Computed values

| Compound | Symmetry | System | Method | Lowest zone-centre optic mode frequency (negative when imaginary) [cm⁻¹] |
|---|---|---|---|---|
| α-AlAsO4 | - | - | DFT (PBEsol) | 45.91 |
| AgLiPd6Pt4 | I4/mmm | - | DFT (PBEsol) | 57.20 |
| InSrO6I | P312 | at the lattice parameters of RaInO6I | B3LYP | 62.45 |
| MgIrRhAl | F-43m | - | hybrid DFT (HSE06) | 189.1 |